lanthanum titanium oxide (La3Ti4O12) [R-3c]
functional: DFT-r2SCAN
total spin moment per formula unit: 0.00 μB

AgGaS4Si [I-4]
functional: DFT-r2SCAN
net moment per formula unit: 0.00 μB

Cu3Mg2NaO12Ru2 [Pn-3]
functional: r²SCANh
total spin moment: 0.00 μB per formula unit

Mn2O12Rb5 [P2_1/m]
functional: DFT-r2SCAN
net magnetic moment: 0.00 μB per formula unit